Formula; Symmetry; measured; Theory; Result
trigonal Ba₃ONBr; P3m1; -; r2SCAN+rVV10; "crystal density 5.50 g/cm3; ΔE vs. competing phases 29 meV per atom; energy of cohesion 4.54 eV per atom"
orthorhombic TiCu₂P; Cmcm; -; r²SCAN; "crystal density 6.73 g/cm3; ΔE vs. competing phases 28 meV per atom; energy of cohesion 4.59 eV per atom; N(EF) 0.55 per eV per atom"
tetragonal K₃N; P4/mmm; -; r2SCAN+rVV10; "crystal density 1.25 g/cm3; ΔE vs. competing phases 491 meV per atom; energy of cohesion 1.50 eV per atom; N(EF) 0.09 per eV per atom"
tetragonal Ti₂VAu; P4₂/mmc; -; r2SCAN+rVV10; "crystal density 9.08 g/cm3; ΔE vs. competing phases -3 meV per atom; energy of cohesion 4.97 eV per atom; N(EF) 0.70 per eV per atom"
YAuGe; P63mc; -; r²SCAN; "crystal density 9.48 g/cm3; ΔE vs. competing phases -101 meV per atom; energy of cohesion 4.73 eV per atom; N(EF) 0.13 per eV per atom"
Li2PtSi3; P63/mmc; -; r²SCAN; "crystal density 5.64 g/cm3; ΔE vs. competing phases -57 meV per atom; energy of cohesion 4.33 eV per atom; N(EF) 0.03 per eV per atom"
tetragonal CaBeC; P4₂/mmc; -; r2SCAN+rVV10; "crystal density 2.31 g/cm3; ΔE vs. competing phases 218 meV per atom; energy of cohesion 4.62 eV per atom; N(EF) 0.20 per eV per atom"
BiSeCl; Pnma; -; r2SCAN+rVV10; "crystal density 6.30 g/cm3; ΔE vs. competing phases 30 meV per atom; energy of cohesion 2.98 eV per atom"
orthorhombic Y₂Ru₃Si₅; Ibam; -; r²SCAN; "crystal density 6.37 g/cm3; ΔE vs. competing phases 8 meV per atom; energy of cohesion 5.94 eV per atom; N(EF) 0.16 per eV per atom"
orthorhombic CsSnBr₃; -; -; r²SCAN; "crystal density 4.17 g/cm3; ΔE vs. competing phases -9 meV per atom; energy of cohesion 2.95 eV per atom"
orthorhombic YAgS₂; Pnma; -; r²SCAN; "crystal density 4.75 g/cm3; ΔE vs. competing phases -14 meV per atom; energy of cohesion 4.79 eV per atom"
monoclinic Na₅Co₃Mn₂O₁₀; C2/m; -; r2SCAN+U; "crystal density 4.55 g/cm3; ΔE vs. competing phases 22 meV per atom"
hexagonal EuGa₂; P6/mmm; -; GGA-PBE; "crystal density 6.73 g/cm3; ΔE vs. competing phases 23 meV per atom; energy of cohesion 2.95 eV per atom; N(EF) 1.14 per eV per atom"
monoclinic BiOsS; P2₁/c; -; r2SCAN+rVV10; "crystal density 12.16 g/cm3; ΔE vs. competing phases 132 meV per atom; energy of cohesion 4.87 eV per atom"
Nb2BN; Cmcm; density = 7.85 g/cm³ (orthorhombic, powder, X-ray density, nitrogen-deficient Nb2BN(1-x), X-ray diffraction); r²SCAN; "crystal density 7.92 g/cm3; ΔE vs. competing phases 33 meV per atom; energy of cohesion 7.02 eV per atom; N(EF) 0.27 per eV per atom"
monoclinic ZnMnPN₃; P2₁; -; r2SCAN+rVV10; "crystal density 5.00 g/cm3; energy of cohesion 4.49 eV per atom"